With r2SCAN meta-GGA, we obtain for monoclinic Zn2Ti3O8 (P21/c) a net moment per formula unit of 0.00 μB.
With r2SCAN meta-GGA, we obtain for orthorhombic CsZnInF6 (Imma) a total magnetic moment of 0.00 μB/formula unit.
Calculations on half-Heusler MnPtSn (F-43m) with r2SCAN meta-GGA yield a net magnetic moment of 3.85 μB/formula unit.
With r2SCAN meta-GGA, we obtain for monoclinic Pt6Mn5Fe (C2/m) (remark: not the ground state) a magnetic moment of 25.56 μB/formula unit.
Calculations on orthorhombic Fe5Zn3 (Cmmm) with r2SCAN meta-GGA yield a total magnetic moment of 13.27 μB per formula unit.
Calculations on monoclinic LiFeS2 (C2/m) with vdW-DF-cx (remark: not the ground state) yield a magnetic moment per formula unit of 0.00 μB.
Calculations on hexagonal Li2PtTe (P63/mmc) with r2SCAN+rVV10 yield a magnetic moment of 0.00 μB per formula unit.
With HSE06 hybrid DFT, we obtain for monoclinic CoPdNi4 (C2/m) (remark: another spin order may be lower) a total magnetic moment per formula unit of 5.83 μB.
Calculations on Mg2Ni2H (Cmce) with r2SCAN meta-GGA yield a total magnetic moment of 0.00 μB/formula unit.
With vdW-DF2, we obtain for FePtNiCu (I-4m2) a magnetic moment of 3.87 μB/formula unit.
With r2SCAN meta-GGA, we obtain for α-molybdenum disilicide (I4/mmm) a total magnetic moment of 0.00 μB/formula unit.
Calculations on orthorhombic Ca2NiSi3 (C2221) with r2SCAN meta-GGA yield a net magnetisation of 0.00 μB per formula unit.
With r2SCAN+rVV10, we obtain for Au6Cd7F2 (Immm) a magnetic moment per formula unit of 0.00 μB.
Calculations on MgAg2Au3 (Cmmm) with r2SCAN meta-GGA yield a net magnetic moment of 0.00 μB/formula unit.
Calculations on orthorhombic Au6SBr2 (Pmm2) with r2SCAN+rVV10 yield a magnetic moment of 0.00 μB per formula unit.
With HSE06 hybrid DFT, we obtain for orthorhombic Bi2ZrO4F2 (Aea2) a magnetic moment per formula unit of 0.00 μB.